{"compound": "KTaS5", "space_group": "P21/c", "system": "Se on S's site, site 4e at 0.45 0.08 0.05, in the growth that favours it most", "method": "r2SCAN with HSE06 band edges", "remark": "further charges may be stable", "E_f(q = +1, E_F = E_VBM) [eV]": 0.01, "E_f(q = 0, E_F = E_VBM) [eV]": 0.13}
{"compound": "KSi2P3", "space_group": "C2/c", "system": "substitutional Dy on the K site, 8f position, fractional coordinates 0.17, 0.44, 0.43, synthesis conditions most favouring the defect", "method": "r2SCAN with HSE06 band edges", "remark": "further charges may be stable", "E_f(q = +2, E_F = E_VBM) [eV]": -0.08, "E_f(q = +1, E_F = E_VBM) [eV]": 1.54}
{"compound": "ordered Hg0.5Zn0.5Se", "space_group": "Pna21", "system": "vacancy on the Hg sublattice, growth conditions giving the lowest defect formation energy", "method": "r2SCAN+rVV10 with HSE06 band edges", "remark": "further charges may be stable", "E_f(q = +4, E_F = E_VBM) [eV]": 2.39, "E_f(q = +3, E_F = E_VBM) [eV]": 1.83, "E_f(q = +2, E_F = E_VBM) [eV]": 1.43, "E_f(q = 0, E_F = E_VBM) [eV]": 1.78, "E_f(q = -1, E_F = E_VBM) [eV]": 2.01, "E_f(q = -2, E_F = E_VBM) [eV]": 2.45}
{"compound": "In6Se7", "space_group": "P21/m", "system": "S on Se's site, site 2e at 0.16 0.25 0.49, in the growth that favours it most", "method": "r2SCAN+rVV10 with HSE06 band edges", "E_f(q = 0, E_F = E_VBM) [eV]": 0.08}
{"compound": "monoclinic GaAlO3", "system": "substitutional Si on the Ga site, growth conditions giving the lowest defect formation energy", "method": "r2SCAN with HSE06 band edges", "E_f(q = +1, E_F = E_VBM) [eV]": -3.02, "E_f(q = 0, E_F = E_VBM) [eV]": 2.06}
{"compound": "Ga2GeO5", "space_group": "Cmcm", "system": "substitutional N on the O site, Wyckoff position 4c at (0, 0.26, 0.25), growth conditions giving the defect its lowest formation energy", "method": "r2SCAN with HSE06 band edges", "remark": "further charges may be stable", "E_f(q = +1, E_F = E_VBM) [eV]": 1.77, "E_f(q = 0, E_F = E_VBM) [eV]": 3.15, "E_f(q = -1, E_F = E_VBM) [eV]": 4.78}
{"compound": "In2SnO5", "space_group": "Cmcm", "system": "Sn-on-In antisite, growth conditions giving the lowest defect formation energy", "method": "r2SCAN with HSE06 band edges", "E_f(q = +1, E_F = E_VBM) [eV]": -2.96, "E_f(q = 0, E_F = E_VBM) [eV]": -0.07}
{"compound": "Bi2PdZrO6", "space_group": "C2", "system": "substitutional Mn on the Zr site, growth conditions giving the lowest defect formation energy", "method": "r2SCAN with HSE06 band edges", "remark": "further charges may be stable; Its formation energy is below zero at every Fermi level, so either the crystal takes up this defect in bulk, or a competing phase that would limit it isn't listed", "E_f(q = +3, E_F = E_VBM) [eV]": -0.41, "E_f(q = 0, E_F = E_VBM) [eV]": -0.39, "E_f(q = -2, E_F = E_VBM) [eV]": 3.28, "E_f(q = -3, E_F = E_VBM) [eV]": 5.09}
{"compound": "ordered CdTe0.875Se0.125", "space_group": "F-43m", "system": "Te-on-Cd antisite, at (0.62, 0.62, 0.62), Wyckoff 16e, for the growth condition that minimizes the defect's E_f", "method": "r2SCAN+rVV10 with HSE06 band edges", "remark": "further charges may be stable", "E_f(q = +2, E_F = E_VBM) [eV]": 0.96, "E_f(q = +1, E_F = E_VBM) [eV]": 1.03, "E_f(q = 0, E_F = E_VBM) [eV]": 1.31}
{"compound": "Hg2P2Se6", "space_group": "C2/c", "system": "substitutional Cl on the Se site, 8f position, fractional coordinates 0.21, 0.11, 0.16, synthesis conditions most favouring the defect", "method": "r2SCAN+rVV10 with HSE06 band edges", "E_f(q = +1, E_F = E_VBM) [eV]": -0.36, "E_f(q = -1, E_F = E_VBM) [eV]": 1.92}
{"compound": "K6Si2O7", "space_group": "P21/c", "system": "substitutional F on the O site, at (0.01, 0.21, 0.43), Wyckoff 4e, for the growth condition that minimizes the defect's E_f", "method": "r2SCAN with HSE06 band edges", "E_f(q = +1, E_F = E_VBM) [eV]": -2.33, "E_f(q = -1, E_F = E_VBM) [eV]": 6.30}
{"compound": "indium(II) telluride", "space_group": "R3m", "system": "substitutional Sb on the Te site, 3a site at x = 0, y = 0, z = 0.49, growth conditions giving the lowest defect formation energy", "method": "r2SCAN+rVV10 with HSE06 band edges", "E_f(q = 0, E_F = E_VBM) [eV]": 0.77, "E_f(q = -1, E_F = E_VBM) [eV]": 0.80}
{"compound": "α-germanium", "system": "Mg at an interstitial site, growth conditions giving the lowest defect formation energy", "method": "r2SCAN with HSE06 band edges", "remark": "further charges may be stable", "E_f(q = +2, E_F = E_VBM) [eV]": 1.74, "E_f(q = +1, E_F = E_VBM) [eV]": 2.50, "E_f(q = 0, E_F = E_VBM) [eV]": 3.26}
{"compound": "CdGaON", "space_group": "Pca21", "system": "vacancy on the Ga sublattice, host decomposition products as atomic reservoirs", "method": "r2SCAN with HSE06 band edges", "E_f(q = +3, E_F = E_VBM) [eV]": 1.55, "E_f(q = +2, E_F = E_VBM) [eV]": 2.75, "E_f(q = +1, E_F = E_VBM) [eV]": 3.69, "E_f(q = 0, E_F = E_VBM) [eV]": 5.33}
{"compound": "Zn4P6ON12", "space_group": "I-43m", "system": "substitutional F on the O site, host decomposition products as atomic reservoirs", "method": "r2SCAN with HSE06 band edges", "E_f(q = +1, E_F = E_VBM) [eV]": -1.49, "E_f(q = 0, E_F = E_VBM) [eV]": 1.74, "E_f(q = -1, E_F = E_VBM) [eV]": 4.78}
{"compound": "TeSe2", "space_group": "R-3m", "system": "interstitial Te, in the growth that favours it most", "method": "r2SCAN+rVV10 with HSE06 band edges", "remark": "further charges may be stable", "E_f(q = +4, E_F = E_VBM) [eV]": -0.35, "E_f(q = +3, E_F = E_VBM) [eV]": 0.04, "E_f(q = +2, E_F = E_VBM) [eV]": 0.44, "E_f(q = +1, E_F = E_VBM) [eV]": 0.85, "E_f(q = 0, E_F = E_VBM) [eV]": 1.25}
{"compound": "BaAg2PdF6", "space_group": "C2/m", "system": "vacancy on the F sublattice, at (0.25, 0.25, 0), Wyckoff 4e, for the growth condition that minimizes the defect's E_f", "method": "r2SCAN with HSE06 band edges", "remark": "further charges may be stable", "E_f(q = +1, E_F = E_VBM) [eV]": -0.46}
{"compound": "rubidium tetrabromoaurate(III)", "space_group": "P21/c", "system": "substitutional F on the Br site, Wyckoff 4e, x = 0.11, y = 0.01, z = 0.38, equilibrated with the competing phases the compound would decompose into", "method": "r2SCAN+rVV10 with HSE06 band edges", "E_f(q = +1, E_F = E_VBM) [eV]": -0.22, "E_f(q = 0, E_F = E_VBM) [eV]": 0.20}
{"compound": "SrLaMgTaO6", "space_group": "Pc", "system": "substitutional Li on the Mg site, growth conditions giving the lowest defect formation energy", "method": "r2SCAN with HSE06 band edges", "remark": "further charges may be stable", "E_f(q = 0, E_F = E_VBM) [eV]": 1.65, "E_f(q = -1, E_F = E_VBM) [eV]": 2.62}
{"compound": "Sr2ZnSbP", "space_group": "P21/m", "system": "P vacancy, in the growth that favours it most", "method": "r2SCAN+rVV10 with HSE06 band edges", "remark": "further charges may be stable", "E_f(q = +2, E_F = E_VBM) [eV]": 0.98, "E_f(q = +1, E_F = E_VBM) [eV]": 0.56, "E_f(q = 0, E_F = E_VBM) [eV]": 1.52}
{"compound": "SrMg2Sb2", "space_group": "P-3m1", "system": "Mg-on-Sr antisite, growth conditions giving the lowest defect formation energy", "method": "r2SCAN+rVV10 with HSE06 band edges", "E_f(q = 0, E_F = E_VBM) [eV]": 0.41}
{"compound": "MgGa2Se2S2", "space_group": "R-3m", "system": "Se vacancy, in the growth that favours it most", "method": "r2SCAN+rVV10 with HSE06 band edges", "remark": "further charges may be stable", "E_f(q = +2, E_F = E_VBM) [eV]": 0.81, "E_f(q = +1, E_F = E_VBM) [eV]": 1.83, "E_f(q = 0, E_F = E_VBM) [eV]": 2.29, "E_f(q = -1, E_F = E_VBM) [eV]": 4.11, "E_f(q = -2, E_F = E_VBM) [eV]": 6.05}
{"compound": "Sr3GaN3", "space_group": "P63/m", "system": "Sr-on-Ga antisite, growth conditions giving the lowest defect formation energy", "method": "r2SCAN with HSE06 band edges", "E_f(q = +1, E_F = E_VBM) [eV]": 2.43, "E_f(q = 0, E_F = E_VBM) [eV]": 3.15, "E_f(q = -1, E_F = E_VBM) [eV]": 4.22}
{"compound": "CdI2-type stannic selenide", "system": "substitutional Pr on the Sn site, growth conditions giving the lowest defect formation energy", "method": "r2SCAN+rVV10 with HSE06 band edges", "E_f(q = +1, E_F = E_VBM) [eV]": 1.87, "E_f(q = 0, E_F = E_VBM) [eV]": 2.15, "E_f(q = -1, E_F = E_VBM) [eV]": 2.58}
{"compound": "LiHo3Ge2O8F2", "space_group": "C2/c", "system": "Zr on Ho's site, site 8f at 0.12 0.29 0.15, in the growth that favours it most", "method": "r2SCAN with HSE06 band edges", "E_f(q = +1, E_F = E_VBM) [eV]": -2.90}
{"compound": "B4 zinc monoxide", "system": "substitutional Sc on the Zn site, growth conditions giving the lowest defect formation energy", "method": "r2SCAN with HSE06 band edges", "remark": "further charges may be stable", "E_f(q = +1, E_F = E_VBM) [eV]": -1.82, "E_f(q = 0, E_F = E_VBM) [eV]": 0.68}
{"compound": "Ag2HfF6", "space_group": "P-62m", "system": "interstitial H, in the growth that favours it most", "method": "r2SCAN with HSE06 band edges", "E_f(q = +1, E_F = E_VBM) [eV]": -0.67, "E_f(q = 0, E_F = E_VBM) [eV]": 2.98, "E_f(q = -1, E_F = E_VBM) [eV]": 5.99}
{"compound": "Li2O", "space_group": "Fm-3m", "system": "Na on Li's site, in the growth that favours it most", "method": "r2SCAN with HSE06 band edges", "E_f(q = +1, E_F = E_VBM) [eV]": 0.13, "E_f(q = 0, E_F = E_VBM) [eV]": 0.86}
{"compound": "1:2 ordered perovskite barium magnesium niobium oxide", "system": "substitutional Co on the Mg site, growth conditions giving the lowest defect formation energy", "method": "r2SCAN with HSE06 band edges", "remark": "further charges may be stable", "E_f(q = +3, E_F = E_VBM) [eV]": -4.41, "E_f(q = +2, E_F = E_VBM) [eV]": -3.24, "E_f(q = +1, E_F = E_VBM) [eV]": -1.94, "E_f(q = -1, E_F = E_VBM) [eV]": 3.53}
{"compound": "K2NiF4-type dibarium stannate", "system": "native Sn interstitial, growth conditions giving the lowest defect formation energy", "method": "r2SCAN with HSE06 band edges", "E_f(q = -1, E_F = E_VBM) [eV]": 10.30, "E_f(q = -2, E_F = E_VBM) [eV]": 14.32}
{"compound": "ordered Ga0.75Al0.25P", "space_group": "P-43m", "system": "Al-on-Ga antisite, growth conditions giving the lowest defect formation energy", "method": "r2SCAN with HSE06 band edges", "E_f(q = 0, E_F = E_VBM) [eV]": 0.00}
{"compound": "Ca2Ti3O8", "space_group": "C2/m", "system": "Al on Ti's site, site 2a at 0 0 0, in the growth that favours it most", "method": "r2SCAN with HSE06 band edges", "remark": "further charges may be stable", "E_f(q = 0, E_F = E_VBM) [eV]": 1.81, "E_f(q = -1, E_F = E_VBM) [eV]": 2.82}